Simulation summary

r2SCAN predicts that Sr3ZnIn2 in P4/mmm (on the lattice of Sr3MgIn2) has an average nearest-neighbor distance of 3.538 angstrom and an average Zn-site bond length (14 nearest neighbors) of 3.745 angstrom.

LDA predicts that ordered Ge0.25Sn0.625Si0.125 in Cmm2 (+1.5% biaxial strain in the (001) plane) has a theoretical energy band gap of 0.00 eV.